DFT results

With HSE06 hybrid DFT, we obtain for Ca3SeSi3 in Cmmm, #65 a cell volume V of 446.1 Å³ and a number of formula units Z of 2.
With HSE06 hybrid DFT, we obtain for VW2N3 in R32, #155 a cell volume V (hexagonal axes, 18 atoms) of 170.7 Å³ and a volume per atom of 9.484 Å³.
With DFT (PBE), we obtain for GeTiO3 in Pm-3m a cell volume V of 58.53 Å³, a number of formula units Z of 1 and a volume per atom of 11.71 Å³.
Calculations on FeB-type ZrGe with DFT-LDA yield a cell volume V (8 atoms) of 143.3 Å³.
Calculations on C12H20MnN6O8S2 in C2/m, #12 with r²SCAN+rVV10 yield a cell volume V of 1017 Å³, a number of formula units Z of 2 and a volume per atom of 10.38 Å³.
Calculations on LiZnPS4 in I-4, #82 with DFT-LDA yield a cell volume V (Z = 2) of 277.8 Å³ and a volume per atom of 19.84 Å³.
Calculations on MgCo6P4 in P-6m2, #187 with vdW-DF3-opt2 yield a cell volume V (Z = 1) of 123.3 Å³.
Calculations on chalcopyrite AgInSe2 with r2SCAN meta-GGA yield a cell volume V of 449.0 Å³ and a number of formula units Z of 4.
Calculations on Tl2SnH5F in I4mm, #107 with DFT-LDA yield a cell volume V (Z = 2) of 256.7 Å³.
Calculations on NbRuFeIn in F-43m, #216 with LAK yield a cell volume V (16 atoms) of 253.4 Å³.
Calculations on MgYNi2Bi2 in P-3m1, #164 with HSE06 hybrid DFT yield a cell volume V of 120.0 Å³, a number of formula units Z of 1 and a volume per atom of 20.00 Å³.
With SevenNet-l3i5 (machine-learned potential), we obtain for LaHfNO2 in Imma, #74 a cell volume V of 280.3 Å³ and a number of formula units Z of 4.